Computed values

monoclinic CuMnO2 in C2/m, manganese 2p core state, reference: ferromagnetic MnP, in space group 62 by r2SCAN -> initial-state BE shift -0.02 eV
orthorhombic Gd3MoO7 in P212121, molybdenum 3d core state, reference: molybdenum, in space group 229 by r2SCAN -> initial-state BE shift 2.03 eV